Calculated properties

## Y4Co4InGa in C2, ferromagnetic configuration
DFT (LDA) results
calculated bandgap: 0.00 eV

## Tb3Tl5 in Cmcm
DFT (r2SCAN) results
atomic volume: 26.6 Å^3/atom

## Cu2ZrTeS2 in C2/m
hybrid DFT (HSE06) results
calculated minimum direct band gap: 0.96 eV
calculated fundamental gap including spin–orbit effects: 0.64 eV
calculated smallest same-k valence-to-conduction gap with SOC: 0.91 eV

## BaPb2BrF5 in P4/nmm, for T = 300 K
DFT (r2SCAN) results
heat-carrier mean free path (median): 7.4 nm
median group velocity of heat-carrying phonons: 1.5 km/s
κ-weighted median phonon relaxation time: 4.6 ps

## KNa3TcO5 in C2/m
DFT (r2SCAN) results
magnitude of e²qQ/h at the Tc site: 70.0 MHz
highest NQR transition frequency for Tc: 10.9 MHz

## BaSrMgSi2O7 in P21, Ba-site K
r2SCAN with HSE06 band edges results
remark: further charges may be stable
FWHM at 300 K of the luminescence from electron capture by a centre of charge 0: 0.76 eV

## GaUCl6 in C2/m
r2SCAN+rVV10 results
electron affinity of the monolayer: 5.51 eV
layer thickness d (between outermost atomic centres): 3.49 Å
bulk layer spacing d: 5.32 Å
closest interlayer contact distance: 3.60 Å

## Rb2LaNb2O7 in Cmcm
PBEsol+DMFT at 600 K results
spectral weight on magnetic ions normalised to the total at the poorer edge of the DMFT energy gap, assigned 0 if there is no gap or a broad band sets it: 0.00 %

## SrNi2Si in R-3m
DFT (r2SCAN) results
theoretical density: 5.29 g/cc
energy relative to competing phases: 12 meV atom⁻¹
cohesion energy: 4.44 eV per atom
density of states at the Fermi level: 0.55 per eV per atom

## NbCrN/InP(100)
DFT (r2SCAN) results
interface energy E_int: 0.27 J/m²

## cubic perovskite RbPaO3, (001) surface
r2SCAN+rVV10 results
surface ionisation energy: 4.29 eV

## RbSbO2 in C2/c, (110) surface, top layer Rb, then O, from the bulk band edges
DFT (r2SCAN) results
surface electron affinity (EA): 0.77 eV

## RbCrSe2 in P-3m1
mBEEF results
m_e*: 0.52 m_e

## Ag3Au4Ga in I4/mmm
DFT (r2SCAN) results
Ag 4d contribution to N(E_F) in states per eV per Ag atom: 0.037
Au 5d contribution to N(E_F) in states per eV per Au atom: 0.083
Ga 4s contribution to N(E_F) in states per eV per Ga atom: 0.13
Ga 4p contribution to N(E_F) in states per eV per Ga atom: 0.38

## Rb2Mn3S4 in Ibam, at 300 K
r2SCAN+rVV10 results
cubic anharmonic force as a percentage of the harmonic force at classical thermal displacements: 22
percent of heat-carrying phonon scattering due to four-phonon processes: 14
percentage contribution of tunneling to thermal conductivity: 8

## Pt2AsTe in R3m
r2SCAN+rVV10 results
Pt 5d contribution to N(E_F) in states per eV per Pt atom: 0.22
As 4s contribution to N(E_F) in states per eV per As atom: 0.029
As 4p contribution to N(E_F) in states per eV per As atom: 0.43
Te 5s contribution to N(E_F) in states per eV per Te atom: 0.017
Te 5p contribution to N(E_F) in states per eV per Te atom: 0.47

## BaAg2NpBr8 in P-1
r2SCAN+rVV10 shifted to the HSE06 gap results
refractive index at 589 nm for light polarized at 29° to b: 2.01
589 nm refractive index for polarization 35° off the c-axis: 2.10
refractive index at 589 nm in a direction 40° from the a axis: 2.24

## Sr6InRu2O12 in C2/m
DFT (r2SCAN) results
theoretical density: 5.70 g/cc

## Li3Au5 in Cmmm
DFT (r2SCAN) results
unscreened intraband plasma energy: 6.12 eV
lowest bare plasma energy over all polarisations: 5.57 eV
plasmonic FOM (−Re ε/Im ε) at 633 nm: 1.7
solar absorptance α_s (opaque): 24 %
visible light transmittance of a 10 nm film: 38 %
hyperbolic spectral bandwidth Δ(ħω): 0.00 eV

## Rb4NaCd3F12 in Im-3m
DFT (r2SCAN) results
Drude plasma frequency: 1.09 eV
Fermi velocity v_F (rms): 1.56 ×10⁵ m/s
ρ_0λ product: 67.3 ×10⁻¹⁶ Ω m²
degree of transport spin polarisation: -100 %

## CsK3Au2Bi2 in Pm
DFT (LDA) results
formation energy: -0.43 eV per atom

## NdSm2Ta3O12 in P2/c
hybrid DFT (HSE06) results
remark: 4f levels left out
calculated bandgap: 5.61 eV

## CsTlNpTe3 in P21/m
r2SCAN+rVV10 results
Fermi-level density of states g(E_F) in the presence of SOC: 0.45 per eV per atom

## SiC (carborundum) in P63mc, Li at an interstitial site
r2SCAN with HSE06 band edges results
ε(0/1+) − E_v: 2.80 eV
E_c − ε(0/1+): 0.07 eV